Simulation summary

K2OSeCl4 [P4mm] / r²SCAN / unit cell volume (Z = 1): 220.3 Å³
MgCdAl2Ga2O8 [Imm2, #44] / MACE-MPA-0+D3(BJ) (machine-learned potential) / unit-cell volume: 296.9 Å³ / number of formula units Z: 2 / volume per atom: 10.60 Å³
MgTi2C [R-3m, #166] / r2SCAN+SOC / volume of the unit cell (hexagonal axes, Z = 3): 184.2 Å³
LaCoAuGa2 [P4/nmm, #129] / r2SCAN+rVV10 / volume of the conventional unit cell: 186.8 Å³ / number of atoms in the cell: 10